{"formula": "C4H5ON2Br", "sg": "P-1", "xc": "r2SCAN+rVV10 shifted to the HSE06 gap", "index of refraction at 589 nm for light polarized 21° from the c-axis": 1.54, "n (λ = 589 nm, E at 30° to a)": 1.83, "principal refractive index at 589 nm approximately along b*": 1.91}
{"formula": "cubic diamond (carbon)", "case": "aluminum-arsenic pair (Al_C–As_C)", "xc": "HSE06", "pairing energy for Al_C• + As_C• → (Al_C-As_C)•• (energy cost of separating the pair) [eV]": 0.30, "pairing energy for Al_C× + As_C• → (Al_C-As_C)• (energy cost of separating the pair) [eV]": -0.14, "pairing energy for Al_C′ + As_C• → (Al_C-As_C)× (energy cost of separating the pair) [eV]": -0.36}
{"formula": "Pd6Te5S", "sg": "R32", "xc": "PBEsol+SOC", "calculated Eg [eV]": 0.00}
{"formula": "CuPt₃Sc₄", "sg": "Pm", "xc": "r²SCAN", "imaginary part of the dielectric constant due to interband transitions at 3 eV": 12, "imaginary part of the dielectric constant due to interband transitions at 5 eV": 9.8}